DFT results

- Nb2W3Mo [Cmmm]: r2SCAN permittivity at 633 nm (ε1) -4.3, permittivity at 633 nm (ε2) 24
- La2MgZn4Si3 [P-4m2]: r2SCAN permittivity at 633 nm (ε1) 6.2, permittivity at 633 nm (ε2) 21
- Nb4WIr5 [P4/mmm]: r2SCAN permittivity at 633 nm (ε1) 12, permittivity at 633 nm (ε2) 25
- SrNiCu2 [R-3m]: r2SCAN permittivity at 633 nm (ε1) -4.0, permittivity at 633 nm (ε2) 14
- LaBi$_{2}$O$_{6}$ [P$\bar{3}$1m, no. 162]: r2SCAN permittivity at 633 nm (ε1) 4.7, permittivity at 633 nm (ε2) 0.03
- Pd$_{2}$Cu$_{5}$Au [I4/mmm, no. 139]: r2SCAN permittivity at 633 nm (ε1) -11, permittivity at 633 nm (ε2) 17
- Sc$_{2}$MgAg$_{6}$ [C2/m, no. 12]: r2SCAN permittivity at 633 nm (ε1) -2.1, permittivity at 633 nm (ε2) 15
- WMo$_{2}$NiB$_{3}$ [Cmcm, no. 63]: r2SCAN permittivity at 633 nm (ε1) 3.3, permittivity at 633 nm (ε2) 28
- SrAuSb [P6$_{3}$/mmc, no. 194]: r2SCAN+rVV10 permittivity at 633 nm (ε1) 18, permittivity at 633 nm (ε2) 24
- FeNi$_{3}$ [Pmmn, no. 59]: r2SCAN permittivity at 633 nm (ε1) -5.8, permittivity at 633 nm (ε2) 39
- Sr$_{2}$MgAg$_{2}$ [P4/mbm, no. 127]: r2SCAN permittivity at 633 nm (ε1) -12, permittivity at 633 nm (ε2) 7.2
- Ni2CuSb [Fm-3m]: r2SCAN permittivity at 633 nm (ε1) 3.5, permittivity at 633 nm (ε2) 5.9
- Mg$_{5}$Ag$_{6}$Zn [Immm, no. 71]: r2SCAN permittivity at 633 nm (ε1) -6.4, permittivity at 633 nm (ε2) 15
- Ti$_{3}$CTe [Cmcm, no. 63]: r2SCAN permittivity at 633 nm (ε1) -0.19, permittivity at 633 nm (ε2) 17
- Ca$_{2}$Pd$_{4}$Ge$_{3}$ [Cmce, no. 64]: r2SCAN permittivity at 633 nm (ε1) -8.1, permittivity at 633 nm (ε2) 14
- LaMgPdGa$_{2}$ [Imm2, no. 44]: r2SCAN permittivity at 633 nm (ε1) -5.5, permittivity at 633 nm (ε2) 21
- LaPt$_{4}$In [Cmmm, no. 65]: r2SCAN permittivity at 633 nm (ε1) -4.9, permittivity at 633 nm (ε2) 23
- Hf$_{2}$MoC$_{3}$ [P$\bar{3}$m1, no. 164]: r2SCAN permittivity at 633 nm (ε1) 1.7, permittivity at 633 nm (ε2) 14
- Zr$_{2}$CuGe$_{2}$ [C2/m, no. 12]: r2SCAN permittivity at 633 nm (ε1) 6.6, permittivity at 633 nm (ε2) 20
- Cu$_{3}$ZnNi$_{4}$O$_{12}$ [Im$\bar{3}$, no. 204]: r2SCAN+U permittivity at 633 nm (ε1) 2.1, permittivity at 633 nm (ε2) 7.6
- Ca2IrB10 [Pbam]: r2SCAN permittivity at 633 nm (ε1) 10, permittivity at 633 nm (ε2) 8.3
- Zr$_{4}$InPN$_{2}$ [P$\bar{6}$m2, no. 187]: r2SCAN permittivity at 633 nm (ε1) 1.7, permittivity at 633 nm (ε2) 21
- SrPtGa$_{4}$ [Cmcm, no. 63]: r2SCAN permittivity at 633 nm (ε1) -12, permittivity at 633 nm (ε2) 23
- YAu4Ga2Al [R-3m]: r2SCAN permittivity at 633 nm (ε1) -10, permittivity at 633 nm (ε2) 19